{"formula": "LaYSc2Au4Si4", "sg": "#12", "xc": "HSE06", "conventional cell volume [Å³]": 476.9, "number of formula units Z": 2}
{"formula": "Pb2Si", "sg": "#44", "xc": "MACE-MPA-0 (machine-learned potential)", "unit cell volume (Z = 4) [Å³]": 404.9}
{"formula": "Y5ScGa2O2", "sg": "Amm2", "xc": "PET-OMAD-S (machine-learned potential)", "unit cell volume [Å³]": 395.6, "number of formula units Z": 2}
{"formula": "Sn3Zn2SeTe4", "sg": "#160", "xc": "PBEsol", "unit cell volume (hexagonal axes, 30 atoms) [Å³]": 796.2}
{"formula": "PbGaAlSe4", "sg": "#125", "xc": "HSE06", "volume of the unit cell [Å³]": 372.2, "number of formula units Z": 2}
{"formula": "CoPt2Ni3", "sg": "#156", "xc": "PBEsol", "cell volume V [Å³]": 73.81, "number of formula units Z": 1}
{"formula": "Zr2N2Te", "sg": "#194", "xc": "r2SCAN", "unit cell volume [Å³]": 167.4, "number of formula units Z": 2}
{"formula": "TiPtSi", "sg": "#216", "xc": "PBEsol", "conventional cell volume (12 atoms) [Å³]": 199.7}
{"formula": "Li13Pd3", "sg": "#12", "xc": "r2SCAN", "volume of the conventional unit cell [Å³]": 500.5, "number of formula units Z": 2}
{"formula": "MoTeF12", "sg": "#11", "xc": "r²SCAN+rVV10", "volume of the conventional unit cell (28 atoms) [Å³]": 379.7, "volume per atom [Å³]": 13.56}
{"formula": "Ni2SbTe3", "sg": "#12", "xc": "r2SCAN", "unit cell volume [Å³]": 549.8, "number of atoms in the cell": 24}
{"formula": "CaBrCl", "sg": "P2/m", "xc": "PBEsol", "conventional cell volume [Å³]": 180.8, "number of formula units Z": 2, "volume per atom [Å³]": 30.14}